Within r2SCAN, TaFeNiIr [Pmmm] is found to have a logarithmic volume derivative of the magnetic moment of 1.62 and an incompressibility K of 245 GPa.
Within r2SCAN, Ag₂Cu₂F₇ [Fd3̄m] is found to have a mean atomic volume of 12.6 Å^3/atom.